crystal  symmetry  functional  cell volume [Å³]  number of formula units Z
KReF6  Fm-3m  DFT (PBEsol)  732.8  4
Li2Se  P4/nmm  DFT (r2SCAN)  101.8  2